DFT results

* rhombohedral C4Cl3CoO4Ge in R3, at p = 1.5 GPa: rVV10 (remark: doubtful) directional harmonic mean hole mass ⟨1/m_h*⟩⁻¹ 5.995 m0
* rhombohedral MgSc2S4 in R-3m, in the MgAl2S4 lattice: r2SCAN+rVV10 directional harmonic mean hole mass ⟨1/m_h*⟩⁻¹ 1.012 m0
* monoclinic C8H20AuF6N4P in C2/m, at p = 2 GPa: r2SCAN+D3(BJ) (remark: doubtful) directional harmonic mean hole mass ⟨1/m_h*⟩⁻¹ 2.896 m0
* Li6SbAs in P4/nmm, 2 + 2 superlattice: GGA-PBEsol directional harmonic mean hole mass ⟨1/m_h*⟩⁻¹ 0.308 m0, G_Hill 30.53 GPa, Young's modulus (Voigt–Reuss–Hill average) 71.81 GPa, Poisson's ratio from the Hill-averaged bulk and shear moduli 0.176, polycrystalline longitudinal elastic wave velocity v_l 4.947 km s⁻¹, transverse elastic wave velocity in the polycrystal 3.102 km s⁻¹
* orthorhombic FrCuS in Cmcm: GGA-PBEsol (remark: doubtful) directional harmonic mean hole mass ⟨1/m_h*⟩⁻¹ 0.495 m0
* Na2LiSbS4 in I-4, on the lattice of Na2LiSbSe4: r²SCAN (remark: doubtful: it relaxed to a cell whose proportions differ from the given one's by over 8%) directional harmonic mean hole mass ⟨1/m_h*⟩⁻¹ 2.078 m0
* tetragonal PtTeO4 in I-4: r²SCAN (remark: doubtful) directional harmonic mean hole mass ⟨1/m_h*⟩⁻¹ 3.124 m0
* tetragonal Sc2VAsO8 in I-4, +2% [001] uniaxial strain: GGA-PBEsol (remark: doubtful) directional harmonic mean hole mass ⟨1/m_h*⟩⁻¹ 2.408 m0
* Sc4Ga3N7 in R3m: r²SCAN directional harmonic mean hole mass ⟨1/m_h*⟩⁻¹ 0.687 m0
* ScAlBi2O6 in Cm: MN15-L directional harmonic mean hole mass ⟨1/m_h*⟩⁻¹ 2.412 m0
* cubic LaAlCl6 in Fm-3m: EV93 (remark: doubtful) directional harmonic mean hole mass ⟨1/m_h*⟩⁻¹ 2.045 m0
* CaMgC2N4 in R-3m: r²SCAN directional harmonic mean hole mass ⟨1/m_h*⟩⁻¹ 1.108 m0, G_Hill 21.94 GPa, Young's modulus (Voigt–Reuss–Hill average) 60.82 GPa, c11 115.1 GPa, c12 47.03 GPa
* trigonal SrSnTeO6 in P312: HSE (remark: doubtful) directional harmonic mean hole mass ⟨1/m_h*⟩⁻¹ 4.766 m0
* monoclinic MgCdNb2S7 in C2: optB86b-vdW (remark: doubtful) directional harmonic mean hole mass ⟨1/m_h*⟩⁻¹ 1.903 m0
* monoclinic Bi2GaS4I in C2/m: HLE17 (remark: doubtful) directional harmonic mean hole mass ⟨1/m_h*⟩⁻¹ 1.170 m0
* monoclinic ordered Mg1.5Zn0.5SiO4 in Cm: GGA-PBEsol (remark: doubtful) directional harmonic mean hole mass ⟨1/m_h*⟩⁻¹ 2.063 m0
* trigonal Ac2SiI2 in P-3m1, biaxially strained by +1% in the (0001) plane: rMS-RPBEl directional harmonic mean hole mass ⟨1/m_h*⟩⁻¹ 0.560 m0
* tetragonal MgCu2SnTe4 in I-42m: AK13 directional harmonic mean hole mass ⟨1/m_h*⟩⁻¹ 0.293 m0
* Li2AgSbS4 in I-42m: optPBE-vdW directional harmonic mean hole mass ⟨1/m_h*⟩⁻¹ 2.051 m0
* rhombohedral SrCO3 in R3m: GGA-PBEsol directional harmonic mean hole mass ⟨1/m_h*⟩⁻¹ 1.779 m0, G_Hill 31.76 GPa, Young's modulus (Voigt–Reuss–Hill average) 80.16 GPa, c11 152.6 GPa, c12 47.02 GPa [measured: SrCO3 (strontianite (aragonite type), Pnma): shear modulus 32 GPa (single crystal, 298 K, from single-crystal stiffnesses, Brillouin spectroscopy)]
* tetragonal ordered CuAl0.5Ga0.5Te2 in I-4: PBEsol+U directional harmonic mean hole mass ⟨1/m_h*⟩⁻¹ 0.202 m0, G_Hill 25.67 GPa, Young's modulus (Voigt–Reuss–Hill average) 66.71 GPa, maximum phonon frequency at Γ (simulation cell) 304.2 cm-1, CuAlTe2–CuGaTe2 mixing energy (I-42d endmembers as reference) 0.894 meV per atom, Poisson's ratio from the Hill-averaged bulk and shear moduli 0.299
* LaLu3S8 in P1: GGA-PBEsol directional harmonic mean hole mass ⟨1/m_h*⟩⁻¹ 1.050 m0, G_Hill 28.91 GPa, Young's modulus (Voigt–Reuss–Hill average) 77.03 GPa, Poisson's ratio from the Hill-averaged bulk and shear moduli 0.332, polycrystalline longitudinal elastic wave velocity v_l 4.463 km s⁻¹
* orthorhombic Ag2InF5 in Cmcm, biaxially strained by -0.5% in the (010) plane: r²SCAN (remark: doubtful) directional harmonic mean hole mass ⟨1/m_h*⟩⁻¹ 3.607 m0
* monoclinic BiSbV2O8 in P2: HSE (remark: doubtful) directional harmonic mean hole mass ⟨1/m_h*⟩⁻¹ 1.512 m0
* rhombohedral SiC in R3m, 2D slab, 3L: r2SCAN+rVV10 directional harmonic mean hole mass ⟨1/m_h*⟩⁻¹ 1.009 m0
* RbLiSO4 in F-43m: GGA-PBEsol (remark: doubtful) directional harmonic mean hole mass ⟨1/m_h*⟩⁻¹ 2.636 m0
* tetragonal ordered Mg0.25Cd0.25Zn0.5Se in P-42m: GGA-PBEsol directional harmonic mean hole mass ⟨1/m_h*⟩⁻¹ 0.281 m0, G_Hill 20.36 GPa, Young's modulus (Voigt–Reuss–Hill average) 54.54 GPa, c11 71.29 GPa, c12 47.86 GPa
* monoclinic ordered Cs0.5Rb0.5H2P in Pm: r2SCAN+rVV10 (remark: doubtful) directional harmonic mean hole mass ⟨1/m_h*⟩⁻¹ 0.770 m0
* NaCaPbNbO6 in F-43m, on the lattice of NaSrPbNbO6: GGA-PBEsol (remark: doubtful) directional harmonic mean hole mass ⟨1/m_h*⟩⁻¹ 1.509 m0
* HP1-SiS2, -2.4% [001] uniaxial strain: GLLB-SC directional harmonic mean hole mass ⟨1/m_h*⟩⁻¹ 1.580 m0
* orthorhombic Cd2AsN3 in Cmc21: GGA-PBEsol (remark: doubtful) directional harmonic mean hole mass ⟨1/m_h*⟩⁻¹ 1.028 m0
* tetragonal LaAgMo2O8 in I-4: MGGAC (remark: doubtful) directional harmonic mean hole mass ⟨1/m_h*⟩⁻¹ 5.919 m0